Simulation summary

Nb2ZrCr (#65) by MACE-MPA-0 (machine-learned potential) → conventional cell volume 141.3 Å³, number of formula units Z 2